Compound; Symmetry; Theory; E_above_hull [meV atom⁻¹]; E_coh per atom [eV per atom]; Density of states at the Fermi level [per eV per atom]; Bare electronic specific heat coefficient γ [mJ/(mol K²)]; Density ρ [g/cc]; Formation energy with SOC [eV per atom]
Ni₄Au; I4/m; r2SCAN; 96; 4.31; 1.27; 14.95; 11.97; 0.080